compound	symmetry	system	theory	result
Ca3Pd7Ga2	R-3m, rhombohedral	-	r²SCAN	electrons per atom (filled shells, Pd 4d) 9.4; band centre from the Fermi level (filled shells, Pd 4d) -3.03 eV; electrons per atom (filled shells, Ga 4s) 1.3; band centre from the Fermi level (filled shells, Ga 4s) -6.80 eV; electrons per atom (filled shells, Ga 4p) 2.2; band centre from the Fermi level (filled shells, Ga 4p) -3.61 eV
TiPtPdZn	I-4m2, tetragonal	-	GGA-PBEsol	volume 14.3 Å³ per atom
V4SiTe4	Pbam, orthorhombic	-	r2SCAN+rVV10	rms displacement along one axis at 0 K (V) 0.041 Å; rms displacement along one axis at 0 K (Si) 0.042 Å; rms displacement along one axis at 0 K (Te) 0.039 Å
GeSi2O6	C2/c, monoclinic	-	r²SCAN	volume 12.8 Å³ per atom
Sr3In2Sn2	Immm, orthorhombic	substitutional germanium impurity at the tin site (Ge(Sn)), 1-in-10 replacement	HISS	density of states within about 0.4 eV of the Fermi level 0.257 states/eV per atom
La2NiPt3In2	P3m1	-	r²SCAN	electrons per atom (filled shells, La 5d) 2.1; band centre from the Fermi level (filled shells, La 5d) -2.75 eV; electrons per atom (filled shells, La 4f) 0.2; band centre from the Fermi level (filled shells, La 4f) -2.21 eV; electrons per atom (filled shells, Ni 3d) 8.9; band centre from the Fermi level (filled shells, Ni 3d) -1.39 eV
Ge4Te3Se	R3m, rhombohedral	-	r2SCAN+rVV10	shear modulus 26 GPa; Young's modulus 64 GPa
In5As3S3	Pmm2	-	HSE06 with spin–orbit coupling	undoped Seebeck coefficient with scattering by density of states (600 K) -778 μV/K; undoped Seebeck coefficient with scattering by density of states (900 K) -518 μV/K